We ran DFT (r2SCAN) on Pd₄Pt₃Au₂ (C2/m) and found that its 4d-projected electron count per Pd site in the occupied bands is 9.3, its band center ε_4d − E_F of occupied Pd states is -2.53 eV, its 5d-projected electron count per Pt site in the occupied bands is 9.0, its band center ε_5d − E_F of occupied Pt states is -2.74 eV, its 5d-projected electron count per Au site in the occupied bands is 9.7 and its band center ε_5d − E_F of occupied Au states is -4.23 eV. We ran r2SCAN+rVV10 on Ca₂GaBiAs (P2₁/m) and found that its 4s-projected electron count per Ga site in the occupied bands is 1.3, its band center ε_4s − E_F of occupied Ga states is -6.74 eV, its 4p-projected electron count per Ga site in the occupied bands is 2.4, its 6s-projected electron count per Bi site in the occupied bands is 1.7, its band center ε_6s − E_F of occupied Bi states is -11.03 eV and its 6p-projected electron count per Bi site in the occupied bands is 3.9.